{"compound": "Mo2Cr3C2", "space_group": "C2/m, No. 12", "system": "+2.4% uniaxial strain along [100]", "method": "r2SCAN", "longest distance from Cr to its first shell of neighbours [Å]": 2.088, "mean transverse strain [%]": -0.785}